Computed values

compound & space group & system & functional & largest screened d-shell local moment in the paramagnetic phase [Bohr magnetons] & maximum short-time (τ = 0) d-shell moment [Bohr magnetons] \\
\hline
FeBi2SnO6 & P21/c & (010) surface, 6.0 Å film & PBEsol+DMFT & 3.847 & 3.870 \\